## GaAl3N3As in #160
DFT-r2SCAN results
unit cell volume (hexagonal axes): 313.7 Å³
number of formula units Z: 3

## AlSi2B4O5N4(OH) in #2
HSEsol results
unit cell volume: 374.0 Å³
number of formula units Z: 2